First-principles data

DFT-PBEsol predicts that TiNbC2 (P4/mmm) has a unit cell volume (4 atoms) of 41.97 Å³.

optB88-vdW predicts that trigonal tellurium (P3_121) has a unit cell volume (3 atoms) of 107.3 Å³.

r2SCAN+rVV10 gives CsIn3Te4 (C2/c) a unit cell volume of 2625 Å³ and a number of atoms in the cell of 64.

DFT-r2SCAN predicts that InMo3S3 (P6_3/m) has a unit cell volume (14 atoms) of 291.3 Å³ and a volume per atom of 20.81 Å³.

DFT-PBEsol predicts that HfZrMo4O16 (Pm) has a unit cell volume of 393.2 Å³ and a number of atoms in the cell of 22.

DFT-PBEsol predicts that CuO (P42/mmc) has a unit cell volume (4 atoms) of 42.65 Å³.

rev-vdW-DF2 gives CuAg2PCl6 (R3) a unit cell volume (hexagonal axes, Z = 3) of 938.4 Å³ and a volume per atom of 31.28 Å³.

DFT-r2SCAN predicts that MgCu2 (I4_1/amd) has a unit cell volume of 168.5 Å³, a number of formula units Z of 4 and a volume per atom of 14.04 Å³.